Within PET-OMAD-S (machine-learned potential), Ti2Hf4CN5 (P-3m1, no. 164) is found to have a conventional cell volume (12 atoms) of 130.2 Å³ and a volume per atom of 10.85 Å³.